Calculated properties

With r2SCAN meta-GGA, we obtain for Fe4Ir5Zn (P4/mmm) a states at the Fermi level of 0.25 per eV per atom.
With MACE-MPA-0 (machine-learned potential), we obtain for Al2In3P3As2 (No. 44) a lowest optical phonon at the zone centre (negative if imaginary) of 51.21 cm⁻¹.
With r2SCAN meta-GGA, we obtain for RuMg2Er2 (No. 139) a bulk modulus of 58 GPa.
Calculations on MgHg2PbTe4 (No. 82) with PET-MAD-S 1.6 (machine-learned potential) yield a volume of 38.0 Å³/atom.